Calculated properties

| Crystal | Space group | Theory | Result |
|---|---|---|---|
| CsFeS2 | Immm | r²SCAN+rVV10 | net magnetic moment 0.0 μB/atom |
| C16H16O5S | P-1 | r²SCAN+rVV10 shifted to the HSE06 gap | onset of direct absorption at 1 per μm 3.81 eV; computed onset above band gap 0.00 eV; onset of direct absorption at 10 per μm 3.81 eV; direct absorption at 589 nm 0.00 per μm; efficiency of an ideal solar cell 0.5 μm thick by direct absorption 0.2 % |